- trigonal SnTlScBr6 [P312]: SevenNet-l3i5 (machine-learned potential) VRH shear modulus G 3.15 GPa, modulus of elasticity (Hill average) 8.63 GPa, elastic stiffness coefficient c11 21.52 GPa, elastic stiffness coefficient c12 16.12 GPa, elastic stiffness coefficient c13 8.41 GPa, elastic stiffness coefficient c33 9.19 GPa